{"formula": "Cu2Ni9Fe", "sg": "P4/mmm", "xc": "BLYP", "net magnetic moment [μB per formula unit]": 7.33}
{"formula": "KCdPuTe3", "sg": "Cmcm", "xc": "r²SCAN+rVV10", "net magnetic moment [μB per formula unit]": 5.00}
{"formula": "Bi3AgRhTiCa", "sg": "P3m1", "xc": "DFT-r2SCAN", "remark": "the magnetic order is undecided", "net magnetic moment [μB per formula unit]": 0.00}
{"formula": "Ga3Mn2", "sg": "P4/mmm", "xc": "DFT-r2SCAN", "net magnetic moment [μB per formula unit]": 0.00}
{"formula": "GaNiFeMn", "sg": "Imm2", "xc": "SCAN+rVV10", "remark": "another spin order may be lower", "net magnetic moment [μB per formula unit]": 4.12}
{"formula": "Ga4Te", "sg": "I4/m", "xc": "DFT-PBEsol", "net magnetic moment [μB per formula unit]": 0.00}
{"formula": "CdNi3H", "sg": "Pm-3m", "xc": "DFT-r2SCAN", "net magnetic moment [μB per formula unit]": 0.8}
{"formula": "Zr8O3N", "sg": "C2/m", "xc": "DFT-r2SCAN", "net magnetic moment [μB per formula unit]": 0.00}
{"formula": "Fe4CoPt2Ni", "sg": "P4mm", "xc": "DFT-r2SCAN", "remark": "another spin order may be lower", "net magnetic moment [μB per formula unit]": 15.82}
{"formula": "In3VO6", "sg": "R3", "xc": "r²SCAN+U", "net magnetic moment [μB per formula unit]": 0.00}
{"formula": "Co2SbO6", "sg": "P-31m", "xc": "r²SCAN+rVV10", "net magnetic moment [μB per formula unit]": 1.00}
{"formula": "GeS2", "sg": "I-4", "xc": "DFT-HSE06", "net magnetic moment [μB per formula unit]": 0.00}
{"formula": "WNbInN4", "sg": "P4/nmm", "xc": "DFT-r2SCAN", "net magnetic moment [μB per formula unit]": 0.00}
{"formula": "Rh4Mn3Sc", "sg": "Im-3m", "xc": "DFT-r2SCAN", "net magnetic moment [μB per formula unit]": 13.0}
{"formula": "HfScPb10CsO24", "sg": "Cm", "xc": "r²SCAN+rVV10", "net magnetic moment [μB per formula unit]": 0.00}
{"formula": "AlCo4LaO3N", "sg": "P4mm", "xc": "DFT-r2SCAN", "remark": "the magnetic order is undecided", "net magnetic moment [μB per formula unit]": 7.01}
{"formula": "PtW2Ti3B8", "sg": "Pmmm", "xc": "DFT-r2SCAN", "net magnetic moment [μB per formula unit]": 0.00}
{"formula": "AlVMn2", "sg": "Fm-3m", "xc": "DFT-r2SCAN", "net magnetic moment [μB per formula unit]": 4.18}
{"formula": "Hf2ZnN", "sg": "Cmcm", "xc": "DFT-r2SCAN", "net magnetic moment [μB per formula unit]": 0.00}
{"formula": "Zr3Cu4Te6", "sg": "C2/m", "xc": "r²SCAN+rVV10", "net magnetic moment [μB per formula unit]": 0.00}
{"formula": "Cr2Te3O9", "sg": "P-3c1", "xc": "DFT-r2SCAN", "remark": "the magnetic order is undecided", "net magnetic moment [μB per formula unit]": 0.00}
{"formula": "PdLi2", "sg": "P6/mmm", "xc": "DFT-r2SCAN", "net magnetic moment [μB per formula unit]": 0.00}
{"formula": "TaTi4N5", "sg": "P63/mmc", "xc": "DFT-r2SCAN", "net magnetic moment [μB per formula unit]": 0.00}
{"formula": "LaBaOF3", "sg": "P4/nmm", "xc": "DFT-r2SCAN", "net magnetic moment [μB per formula unit]": 0.00}